Q: What does r2SCAN meta-GGA give for Al3Ge2La3Pd (P-62m)?
A: The states at the Fermi level per eV per atom of its element (La 5d) is 0.65, the states at the Fermi level per eV per atom of its element (La 4f) is 0.072, the states at the Fermi level per eV per atom of its element (Pd 4d) is 0.31, the states at the Fermi level per eV per atom of its element (Al 3p) is 0.30, the states at the Fermi level per eV per atom of its element (Ge 4s) is 0.029 and the states at the Fermi level per eV per atom of its element (Ge 4p) is 0.16.

Task: estimate the r2SCAN meta-GGA result for AlCo2Ta (P4/mmm).
Answer: states at the Fermi level per eV per atom of its element (Co 3d) 0.25, states at the Fermi level per eV per atom of its element (Ta 5d) 0.63 and states at the Fermi level per eV per atom of its element (Al 3p) 0.17

Q: What does r2SCAN meta-GGA give for BaIrZn3 (P4/nmm)?
A: The states at the Fermi level per eV per atom of its element (Ba 5d) is 0.82, the states at the Fermi level per eV per atom of its element (Ir 5d) is 0.28 and the states at the Fermi level per eV per atom of its element (Zn 3d) is 0.011.

Task: estimate the r2SCAN meta-GGA result for Ag2BaInMg (I-4m2).
Answer: states at the Fermi level per eV per atom of its element (Ba 5d) 0.75, states at the Fermi level per eV per atom of its element (Ag 4d) 0.052, states at the Fermi level per eV per atom of its element (In 5s) 0.061 and states at the Fermi level per eV per atom of its element (In 5p) 1.02

Task: estimate the r2SCAN meta-GGA result for CCr2Mn (Cmcm).
Answer: states at the Fermi level per eV per atom of its element (Cr 3d) 1.19, states at the Fermi level per eV per atom of its element (Mn 3d) 0.42 and states at the Fermi level per eV per atom of its element (C 2p) 0.090

Q: What does r2SCAN meta-GGA give for La8CoIrPt2 (P2/m)?
A: The states at the Fermi level per eV per atom of its element (La 5d) is 0.75, the states at the Fermi level per eV per atom of its element (La 4f) is 0.073, the states at the Fermi level per eV per atom of its element (Co 3d) is 0.21, the states at the Fermi level per eV per atom of its element (Ir 5d) is 0.094 and the states at the Fermi level per eV per atom of its element (Pt 5d) is 0.078.

Q: What does r2SCAN meta-GGA give for Ga14MgSn (Amm2)?
A: The states at the Fermi level per eV per atom of its element (Ga 4s) is 0.098, the states at the Fermi level per eV per atom of its element (Ga 4p) is 0.29, the states at the Fermi level per eV per atom of its element (Sn 5s) is 0.077 and the states at the Fermi level per eV per atom of its element (Sn 5p) is 0.29.

Q: What does r2SCAN meta-GGA give for CaGe2LaPt (C2/m)?
A: The states at the Fermi level per eV per atom of its element (Ca 3d) is 0.24, the states at the Fermi level per eV per atom of its element (La 5d) is 0.54, the states at the Fermi level per eV per atom of its element (La 4f) is 0.073, the states at the Fermi level per eV per atom of its element (Pt 5d) is 0.29, the states at the Fermi level per eV per atom of its element (Ge 4s) is 0.012 and the states at the Fermi level per eV per atom of its element (Ge 4p) is 0.42.

Task: estimate the r2SCAN meta-GGA result for Co2GaIn2 (Immm).
Answer: states at the Fermi level per eV per atom of its element (Co 3d) 0.49, states at the Fermi level per eV per atom of its element (In 5s) 0.036, states at the Fermi level per eV per atom of its element (In 5p) 0.18, states at the Fermi level per eV per atom of its element (Ga 4s) 0.043 and states at the Fermi level per eV per atom of its element (Ga 4p) 0.16

Task: estimate the r2SCAN meta-GGA result for AsMg2Pd8 (P4/mmm).
Answer: states at the Fermi level per eV per atom of its element (Pd 4d) 0.42, states at the Fermi level per eV per atom of its element (As 4s) 0.076 and states at the Fermi level per eV per atom of its element (As 4p) 0.35

Q: What does r2SCAN meta-GGA give for GaNiPd14 (Amm2)?
A: The states at the Fermi level per eV per atom of its element (Ni 3d) is 0.66, the states at the Fermi level per eV per atom of its element (Pd 4d) is 1.09, the states at the Fermi level per eV per atom of its element (Ga 4s) is 0.11 and the states at the Fermi level per eV per atom of its element (Ga 4p) is 0.19.

Task: estimate the r2SCAN meta-GGA result for CoNiTi (P-3m1).
Answer: states at the Fermi level per eV per atom of its element (Ti 3d) 0.67, states at the Fermi level per eV per atom of its element (Co 3d) 0.34 and states at the Fermi level per eV per atom of its element (Ni 3d) 0.58

Task: estimate the r2SCAN meta-GGA result for MoTiZn4 (F-43m).
Answer: states at the Fermi level per eV per atom of its element (Ti 3d) 0.48, states at the Fermi level per eV per atom of its element (Mo 4d) 1.26 and states at the Fermi level per eV per atom of its element (Zn 3d) 0.014

Q: What does r2SCAN meta-GGA give for GeV5 (Cmmm)?
A: The states at the Fermi level per eV per atom of its element (V 3d) is 0.85, the states at the Fermi level per eV per atom of its element (Ge 4s) is 0.014 and the states at the Fermi level per eV per atom of its element (Ge 4p) is 0.11.

Q: What does r2SCAN meta-GGA give for CuIr3La2Sn4 (P-4m2)?
A: The states at the Fermi level per eV per atom of its element (La 5d) is 0.71, the states at the Fermi level per eV per atom of its element (La 4f) is 0.082, the states at the Fermi level per eV per atom of its element (Ir 5d) is 0.64, the states at the Fermi level per eV per atom of its element (Cu 3d) is 0.13, the states at the Fermi level per eV per atom of its element (Sn 5s) is 0.033 and the states at the Fermi level per eV per atom of its element (Sn 5p) is 0.40.

Task: estimate the r2SCAN meta-GGA result for AgNi5Sc6 (Cmmm).
Answer: states at the Fermi level per eV per atom of its element (Sc 3d) 0.60, states at the Fermi level per eV per atom of its element (Ni 3d) 0.46 and states at the Fermi level per eV per atom of its element (Ag 4d) 0.075

Q: What does r2SCAN meta-GGA give for CaCoRuP2 (I-4m2)?
A: The states at the Fermi level per eV per atom of its element (Ca 3d) is 0.31, the states at the Fermi level per eV per atom of its element (Co 3d) is 0.44, the states at the Fermi level per eV per atom of its element (Ru 4d) is 0.37 and the states at the Fermi level per eV per atom of its element (P 3p) is 0.24.

Q: What does r2SCAN meta-GGA give for CuGaMg14 (P-6m2)?
A: The states at the Fermi level per eV per atom of its element (Cu 3d) is 0.048, the states at the Fermi level per eV per atom of its element (Ga 4s) is 0.073 and the states at the Fermi level per eV per atom of its element (Ga 4p) is 0.40.

Q: What does r2SCAN meta-GGA give for H6Ni2Pa (P6/mmm)?
A: The states at the Fermi level per eV per atom of its element (Pa 6d) is 0.16, the states at the Fermi level per eV per atom of its element (Pa 5f) is 1.21, the states at the Fermi level per eV per atom of its element (Ni 3d) is 0.23 and the states at the Fermi level per eV per atom of its element (H 1s) is 0.017.

Q: What does r2SCAN meta-GGA give for Ag3Br2F6Ga (C2/m)?
A: The states at the Fermi level per eV per atom of its element (Ag 4d) is 0.53, the states at the Fermi level per eV per atom of its element (Ga 4s) is 0.002, the states at the Fermi level per eV per atom of its element (Ga 4p) is 0.005, the states at the Fermi level per eV per atom of its element (Br 4p) is 0.86 and the states at the Fermi level per eV per atom of its element (F 2p) is 0.093.

Task: estimate the r2SCAN+U result for Cr3MgO8Zn2 (R-3m).
Answer: states at the Fermi level per eV per atom of its element (Zn 3d) 0.017, states at the Fermi level per eV per atom of its element (Cr 3d) 0.42 and states at the Fermi level per eV per atom of its element (O 2p) 0.085

Q: What does r2SCAN meta-GGA give for AlBaGe (P2_13)?
A: The states at the Fermi level per eV per atom of its element (Ba 5d) is 0.15, the states at the Fermi level per eV per atom of its element (Al 3p) is 0.21, the states at the Fermi level per eV per atom of its element (Ge 4s) is 0.012 and the states at the Fermi level per eV per atom of its element (Ge 4p) is 0.069.

Task: estimate the r2SCAN meta-GGA result for ErRh3Si2 (Imma).
Answer: states at the Fermi level per eV per atom of its element (Er 5d) 0.24, states at the Fermi level per eV per atom of its element (Rh 4d) 0.12 and states at the Fermi level per eV per atom of its element (Si 3p) 0.092

Q: What does r2SCAN meta-GGA give for La3Ni4 (Cmcm)?
A: The states at the Fermi level per eV per atom of its element (La 5d) is 0.63, the states at the Fermi level per eV per atom of its element (La 4f) is 0.064 and the states at the Fermi level per eV per atom of its element (Ni 3d) is 0.50.